eta-Zr3V3N / r2SCAN, with faces that a learned potential relaxed and DFT didn't / formation energy of a 5 nm particle, from slabs that a learned potential relaxed and DFT didn't: -0.278 eV per atom
Ca2Mg3Au9 (space group C222) / DFT (r2SCAN) / energy of formation: -0.63 eV per atom
ordered Mg0.75Hg0.25S0.75Se0.25 (space group Amm2), fixed Cd3HgS3Se cell / DFT (r2SCAN) / transverse speed of sound in a polycrystal: 2.395 km/s / elastic Debye temperature: 266.6 K
Mg2GaTaN4 (space group Pmn21) / DFT (r2SCAN) / rms displacement along one axis at 298 K (Mg): 0.074 Å / rms displacement along one axis at 298 K (Ga): 0.065 Å / rms displacement along one axis at 298 K (Ta): 0.057 Å / rms displacement along one axis at 298 K (N): 0.071 Å
NaPuBe2H8 (space group P-3) / DFT (r2SCAN) / quadrupole coupling size (Be): 0.426 MHz / highest NQR line (Be): 0.213 MHz
Ga3N2As (space group P3m1) / DFT (r2SCAN) / lowest optical phonon at the zone centre (negative if imaginary): 47.15 cm⁻¹
Hf(0001) (P63/mmc)/BAsO4(100) (I-4) stack / r2SCAN+rVV10 / shortest distance across: 2.01 Å / interface dipole: -1.58 eV
ScNi5Si2 (space group Immm) / DFT (r2SCAN) / energy of formation: -0.57 eV per atom
Mg6AlBi (space group Amm2) / DFT (r2SCAN) / quadrupole coupling size (Bi): 87.7 MHz / highest NQR line (Bi): 13.6 MHz
BaCaF5 (space group Pmmm) / DFT (r2SCAN) / mean Bader basin volume (Ba): 22.0 Å³ / mean Bader basin volume (Ca): 11.4 Å³ / mean Bader basin volume (F): 13.7 Å³
Pb8Zn(BO3)6 (space group R-3), electrons / HSE06 + SOC / Seebeck coefficient at 900 K (doping 1e+18 per cm³): -740 μV/K / Seebeck coefficient at 900 K (doping 1e+19 per cm³): -542 μV/K / Seebeck coefficient at 900 K (doping 1e+20 per cm³): -342 μV/K / Seebeck coefficient at 900 K (doping 1e+21 per cm³): -137 μV/K
Rb2Mo(IO3)6 (space group R-3) / DFT (r2SCAN) / mean spins with what they induce (Mo): 2 μB
V3IrGeSi3 (space group R3) / N12 / volume: 13.2 Å³ per atom
La2CuZnSi2 (space group P-6m2), (11-20)-oriented surface, 6.2 Å slab / AM05 / work function: 3.14 eV
Cs8At3Cl4 (space group C2/m) / r2SCAN+rVV10 / electrons outside the atoms per formula unit: 0.40
VPd (space group P4/nmm), (100)-oriented surface, 13.8 Å slab / DFT (r2SCAN) / mean distance to the nearest neighbour: 2.521 Å / distance between the film's outermost nuclei: 12.36 Å / shortest distance between two atoms: 2.374 Å